Simulation summary

SrNb4O11 (P6_322, No. 182), missing O atom (v_O), Wyck. 12i, x/a = 0.06, y/b = 0.44, z/c = 0.65 by r2SCAN with HSE06 band edges (remark: further charges may be stable) -> transition level ε(2+/+) measured from the VBM 3.86 eV
P63/mmc Mg(0001) on Pm-3m Ni3Ge(111) by r2SCAN+rVV10 -> interfacial work of separation 2.53 J/m^2, minimum interfacial distance 2.45 Å, work function of Mg minus that of Ni3Ge -1.16 eV
Ca2Mg2SnGe (Imma, No. 74) by MACE-MPA-0 (machine-learned potential) -> speed of sound (shear waves, polycrystal) 2.782 km s⁻¹, ΘD (elastic) 311.4 K
CaNiSi2O6 (C2/c) by DFT (r2SCAN) -> density 3.82 g/cm3, formation energy ΔEcp relative to the most competing phases -10 meV per atom, E_coh 6.10 eV/atom
TlFeNpO6 (P-31c, No. 163) by r2SCAN shifted to the HSE06 gap -> computed optical absorption onset relative to Eg 0.15 eV, E_onset (direct absorption, α = 10/μm) 2.98 eV, coefficient of direct absorption for 589 nm light 0.00 per μm, ideal solar conversion efficiency of a 0.5 micron thick PV cell without phonon-assisted absorption 9.2 %
Cu3Te2Se (Imm2, No. 44) by DFT (r2SCAN) -> real dielectric function ε1(633 nm) -5.9, ε2 at 633 nm 1.5
Th3MnSi5 (P-62m, No. 189) by DFT (r2SCAN) -> total magnetic moment per atom 0.00 Bohr magnetons per atom
Ba3In2MoO9 (P-3m1, No. 164) by DFT (r2SCAN) -> Mo quadrupolar coupling magnitude 1.10 MHz, highest-frequency Mo NQR line 0.329 MHz
Cu2Mg7O9 (P-1, No. 2), evaluated at temperature T = 300 K by DFT (r2SCAN) -> κL along a in a single 100 nm grain 9.6 W m⁻¹ K⁻¹, intragranular κ_lat along the b axis (grain size 100 nm) 6.3 W m⁻¹ K⁻¹, single-grain lattice thermal conductivity κl (c axis, 100 nm grain) 7.3 W m⁻¹ K⁻¹
DyCdGa (P-62m, No. 189) by hybrid DFT (HSE06) -> undoped a-axis Seebeck coefficient at 300 K -5 μV K⁻¹, undoped a-axis Seebeck coefficient at 600 K -10 μV K⁻¹, undoped a-axis Seebeck coefficient at 900 K -19 μV K⁻¹, undoped thermopower at 300 K with ∇T along c -15 μV K⁻¹, undoped thermopower at 600 K with ∇T along c -25 μV K⁻¹, undoped thermopower at 900 K with ∇T along c -24 μV K⁻¹
Bi2IrO5 (P1, No. 1) by r2SCAN+rVV10 -> average volume per atom 13.8 Å³/atom
Cs2K5O2Br3 (I4/mmm, No. 139) by r2SCAN+rVV10 -> in-plane (ab) electron effective mass 0.39 m0, effective electron mass in the c direction 0.43 m0